DFT results

| Formula | Space group | Functional | Result |
|---|---|---|---|
| BiAu$_{2}$La$_{5}$ | #140 | DFT-r2SCAN | ρλ along the worst axis 37.9 ×10⁻¹⁶ Ω m²; transport spin polarization -2 % |
| MgLa$_{6}$Ge$_{2}$ | #71 | DFT-r2SCAN | ρλ along the worst axis 55.6 ×10⁻¹⁶ Ω m²; transport spin polarization 9 % |
| Rh$_{5}$Ca$_{2}$B$_{2}$Sb | #127 | DFT-r2SCAN | ρλ along the worst axis 33.5 ×10⁻¹⁶ Ω m² |
| Al$_{12}$Ir$_{6}$Ca | #166 | DFT-r2SCAN | ρλ along the worst axis 22.9 ×10⁻¹⁶ Ω m² |
| Na3NpZr2S6 | C2/m | DFT-r2SCAN | ρλ along the worst axis 136 ×10⁻¹⁶ Ω m² |
| AuPt$_{2}$Sr$_{2}$ | #71 | DFT-r2SCAN | ρλ along the worst axis 35.4 ×10⁻¹⁶ Ω m² |
| rhombohedral Mo$_{6}$EuS$_{8}$ | - | DFT-r2SCAN | ρλ along the worst axis 54.1 ×10⁻¹⁶ Ω m²; transport spin polarization -19 % |
| AlAgY | #12 | DFT-r2SCAN | ρλ along the worst axis 26.7 ×10⁻¹⁶ Ω m² |
| GaNi$_{2}$Ba | #166 | DFT-r2SCAN | ρλ along the worst axis 58.0 ×10⁻¹⁶ Ω m² |
| Co$_{5}$Fe$_{2}$Hf$_{2}$ | #69 | DFT-r2SCAN | ρλ along the worst axis 22.6 ×10⁻¹⁶ Ω m²; transport spin polarization 59 % |
| ZnNi$_{2}$ScY | #44 | DFT-r2SCAN | ρλ along the worst axis 25.8 ×10⁻¹⁶ Ω m² |
| La$_{3}$GeBi | #63 | r²SCAN+rVV10 | ρλ along the worst axis 40.3 ×10⁻¹⁶ Ω m²; transport spin polarization 15 % |
| ZrIr4Zn2Sn | P4/mmm | DFT-r2SCAN | ρλ along the worst axis 28.7 ×10⁻¹⁶ Ω m² |
| Zn$_{3}$Au$_{5}$Ag$_{2}$ | #15 | DFT-r2SCAN | ρλ along the worst axis 14.8 ×10⁻¹⁶ Ω m² |
| Mo$_{2}$Sc$_{2}$Ge$_{2}$C | #12 | DFT-r2SCAN | ρλ along the worst axis 44.4 ×10⁻¹⁶ Ω m² |
| MnCr$_{4}$Nb$_{5}$ | #123 | DFT-r2SCAN | ρλ along the worst axis 11.0 ×10⁻¹⁶ Ω m²; transport spin polarization -23 % |
| NiCu3Al2 | Cmmm | DFT-r2SCAN | ρλ along the worst axis 8.33 ×10⁻¹⁶ Ω m² |
| AgBa$_{5}$Si$_{2}$ | #140 | DFT-r2SCAN | ρλ along the worst axis 47.8 ×10⁻¹⁶ Ω m²; transport spin polarization -2 % |
| NiYCaO$_{4}$ | #107 | r²SCAN+U | ρλ along the worst axis 240 ×10⁻¹⁶ Ω m²; transport spin polarization 100 % |
| Mo$_{2}$N | #166 | DFT-r2SCAN | ρλ along the worst axis 13.2 ×10⁻¹⁶ Ω m² |
| BaSr4Pd2 | Ima2 | DFT-r2SCAN | ρλ along the worst axis 77.3 ×10⁻¹⁶ Ω m² |
| Ga$_{9}$Zn$_{2}$Y$_{3}$ | #71 | DFT-r2SCAN | ρλ along the worst axis 23.3 ×10⁻¹⁶ Ω m² |
| La5Pd2As | I4/mcm | DFT-r2SCAN | ρλ along the worst axis 43.5 ×10⁻¹⁶ Ω m²; transport spin polarization -9 % |
| Ga$_{5}$Cu$_{4}$Ca$_{2}$ | #71 | DFT-r2SCAN | ρλ along the worst axis 28.8 ×10⁻¹⁶ Ω m² |
| Ga$_{2}$Pt$_{7}$Ca$_{3}$ | #166 | DFT-r2SCAN | ρλ along the worst axis 29.1 ×10⁻¹⁶ Ω m² |
| Hf$_{2}$MnTl$_{3}$Se$_{6}$ | #12 | r²SCAN+rVV10 | ρλ along the worst axis 228 ×10⁻¹⁶ Ω m²; transport spin polarization -14 % |
| IrCaAs | #63 | DFT-r2SCAN | ρλ along the worst axis 50.4 ×10⁻¹⁶ Ω m² |
| Al$_{3}$Cu$_{2}$ | #166 | DFT-r2SCAN | ρλ along the worst axis 14.9 ×10⁻¹⁶ Ω m² |
| Bi$_{3}$YLa$_{2}$ | #164 | r²SCAN+rVV10 | ρλ along the worst axis 130 ×10⁻¹⁶ Ω m² |
| BiLa$_{4}$Se$_{2}$S | #74 | r²SCAN+rVV10 | ρλ along the worst axis 30.1 ×10⁻¹⁶ Ω m² |
| In$_{2}$AuNb | #123 | DFT-r2SCAN | ρλ along the worst axis 22.5 ×10⁻¹⁶ Ω m² |
| MnAgOSe | #129 | DFT-r2SCAN | ρλ along the worst axis 938 ×10⁻¹⁶ Ω m² |